DFT results

crystal, method, remark, result
Fm-3m ScS(100)/I-42d CaGeN2(110) stack, r²SCAN+rVV10, this method failed a lab check: work of separation, work of separation 1.91 J/m²
P4/mmm PdHg(110)/Im-3m Mo(111) stack, r²SCAN+rVV10, -, work of separation 3.09 J/m²; shortest distance across 2.65 Å; contact potential 0.450 eV
Pmn2_1 WTe2(001)/Amm2 BaTiO3(010) stack, r²SCAN+rVV10, this method failed a lab check: work of separation, work of separation 0.32 J/m²
Fm-3m TiN(100) on R-3 CaMgC2O6(21-34), r²SCAN+rVV10, this method failed a lab check: work of separation, work of separation 0.952 J/m²